First-principles data

[hybrid DFT (HSE06)] orthorhombic indium(III) arsenate (InAsO4) (C222_1, No. 20): theoretical energy band gap = 4.3 eV
[rev-vdW-DF2] triclinic AuSb3I12Br8Cl24 (P-1, No. 2): theoretical energy band gap = 0.2 eV
[r²SCAN+rVV10] BaCaEuSb2 (Cmc21): theoretical energy band gap = 0.0 eV
[MGGAC] triclinic C4H6Cl10Ge4 (P-1, No. 2): theoretical energy band gap = 5.1 eV
[DFT (PBEsol)] Ta2VMo3 (P4/mmm), (101) surface, 9.0 Å film: theoretical energy band gap = 0.0 eV
[DFT (r2SCAN)] Cr3C2 (R-3c): theoretical energy band gap = 0.0 eV [observed: Cr3C2 (Pnma): band gap = 0 eV (metallic, no gap)]
[hybrid DFT (HSE06)] orthorhombic Ti2VO4 (Fdd2, No. 43): theoretical energy band gap = 1.5 eV
[hybrid DFT (HSE06)] orthorhombic niobium pentafluoride (NbF5) (Pnma, No. 62): theoretical energy band gap = 7.0 eV
[HISS+SOC] rhombohedral Pb3Sn2S2Se3 (R3m, No. 160) (remark: doubtful: the cells may differ in a second way, such as a distortion that only some of them made, so their differences needn't come from the stated change): theoretical energy band gap = 0.6 eV
[hybrid DFT (HSE06)] monoclinic CrPSe3S (C2/m, No. 12): theoretical energy band gap = 1.3 eV
[hybrid DFT (HSE06)] orthorhombic MnIn2OsO8 (Cmmm, No. 65): theoretical energy band gap = 1.1 eV
[hybrid DFT (HSE06)] cubic LuNiZn4 (F-43m, No. 216), cell parameters taken from LuRuZn4: theoretical energy band gap = 0.0 eV
[hybrid DFT (HSE06)] tetragonal Mn2O2Se (I4/mmm, No. 139): theoretical energy band gap = 0.0 eV
[hybrid DFT (HSE06)] MnFe3N4 (Pc): theoretical energy band gap = 0.0 eV
[DFT (r2SCAN)] triclinic Ga5C (P-1, No. 2): theoretical energy band gap = 0.0 eV
[DFT (r2SCAN)] tetragonal RhPt9In2 (P4/mmm, No. 123): theoretical energy band gap = 0.0 eV
[DFT (r2SCAN)] monoclinic CeAcBeN3 (P2_1/m, No. 11): theoretical energy band gap = 1.1 eV
[HISS] Na2NiZnO4 (P2/m), +2.4% uniaxial strain along [100], other dimensions held (remark: doubtful): theoretical energy band gap = 1.8 eV
[B3PW91] Sc3Al2N5 (I-4m2): theoretical energy band gap = 3.6 eV
[hybrid DFT (HSE06)] trigonal BiAlIrO6 (P-31c, No. 163): theoretical energy band gap = 0.6 eV
[HSEsol] Pt5Li (P4/mmm): theoretical energy band gap = 0.0 eV
[hybrid DFT (HSE06)] tetragonal Zr4ON (I4_1md, No. 109): theoretical energy band gap = 0.0 eV
[hybrid DFT (HSE06)] monoclinic C7H12Cl6N6O6 (C2, No. 5): theoretical energy band gap = 5.5 eV
[GW (G0W0 from r²SCAN)] cristobalite-type phosphorus oxynitride (I2_12_12_1, No. 24): theoretical energy band gap = 8.1 eV
[DFT (r2SCAN)] MgRuGa2 (P21/c): theoretical energy band gap = 0.0 eV
[rev-vdW-DF2] hexagonal AlB5N5As (P-6m2, No. 187), cell parameters taken from AlB5N5P: theoretical energy band gap = 0.0 eV
[hybrid DFT (HSE06)] AlPTe4 (P-42c): theoretical energy band gap = 1.0 eV
[DFT (r2SCAN)] TmAgMo2O8 (P2/c) (remark: 4f levels left out): theoretical energy band gap = 1.7 eV
[HISS] monoclinic Ti4CoAl3 (Cm, No. 8), (010) face, slab thickness = 7.5 Å: theoretical energy band gap = 0.0 eV
[DFT (r2SCAN)] rhombohedral LuScO2 (R-3m, No. 166): theoretical energy band gap = 0.0 eV
[r²SCAN+rVV10] PbO-type iron monotelluride: theoretical energy band gap = 0.5 eV
[hybrid DFT (HSE06)] orthorhombic iron dinitride (FeN2) (Pnnm, No. 58): theoretical energy band gap = 0.0 eV